{"formula": "SrCu2GeS4", "sg": "P3221", "xc": "r²SCAN", "ΔEf [eV/atom]": -0.94}
{"formula": "Ga4As3N", "sg": "Pm-3m, No. 221", "xc": "LDA", "remark": "doubtful", "near-Fermi-level density of states (DOS, window half-width ≈ 0.2 eV) [states/eV per atom]": 0.500}
{"formula": "BaLaAuTeSe2", "sg": "Cmcm", "case": "Au vacancy", "xc": "HSE06", "ε(-/0) − Ev [eV]": 0.03, "Ec − ε(-/0) [eV]": 1.74}
{"formula": "YNbPd2Se5", "sg": "P4/mmm, No. 123", "xc": "r²SCAN+rVV10", "density ρ [g/cc]": 7.28, "formation energy ΔEcp relative to the most competing phases [meV atom⁻¹]": 212, "cohesive energy per atom [eV/atom]": 4.61, "density of states at the Fermi level [per eV per atom]": 0.34}
{"formula": "MgHf3Pt2", "sg": "Pmc2_1, No. 26", "xc": "r²SCAN", "ΔEf [eV/atom]": -0.82}
{"formula": "glassy Si33.33O66.67", "case": "Ni_i center, site-averaged, EF at VBM, μ_Ni from fcc Ni", "xc": "r²SCAN", "remark": "the same calculation in HSE06 failed its lab check; a learned potential made the glass", "defect formation energy E_f in the +2 charge state [eV]": -1.53, "defect formation energy E_f in the +1 charge state [eV]": -0.45, "defect formation energy E_f in the 0 charge state [eV]": 3.20}
{"formula": "Cs4CuAgAs2", "sg": "C2/m, No. 12", "xc": "r²SCAN+rVV10", "single-crystal elastic constant C46 [GPa]": 0.0}
{"formula": "Nb3V2Mo3", "sg": "Immm, No. 71", "xc": "r²SCAN", "Vzz at the V nucleus [×10²¹ V/m²]": -0.14, "electric field gradient asymmetry η at the vanadium nucleus": 0.34, "magnitude of e²qQ/h at the V site [MHz]": 0.178, "max. NQR freq. (V) [MHz]": 0.038}
{"formula": "Sn2TeS", "sg": "R-3m, No. 166", "case": "119Sn Mössbauer effect", "xc": "r²SCAN+rVV10", "Sn isomer shift δ (vs. CaSnO3 or SnO2) [mm/s]": 3.63, "quadrupolar splitting for Sn [mm/s]": 0.04, "electric field gradient asymmetry η at the tin nucleus": 0.00}
{"formula": "Mg3Pb3S4Se2", "sg": "C2, No. 5", "case": "neutral V_Mg center (next to 2 S and 2 Se), periodic cell with 36 atoms", "xc": "r²SCAN50", "calculated energy of the lowest unoccupied state relative to the highest occupied state [eV]": 1.942}
{"formula": "rhombohedral dibismuth tritelluride", "case": "at T = 300 K", "xc": "r²SCAN+rVV10", "cubic anharmonic force as a percentage of the harmonic force at classical thermal displacements": 21, "percent of heat-carrying phonon scattering due to four-phonon processes": 9, "Wigner coherence term as a percentage of total κL": 5}
{"formula": "TiGa2", "sg": "Cmmm, No. 65", "case": "+1.2% [010] uniaxial strain", "xc": "r²SCAN", "longest Ti bond length in the first coordination shell [Å]": 3.089, "strain averaged over the two transverse directions [%]": -0.281}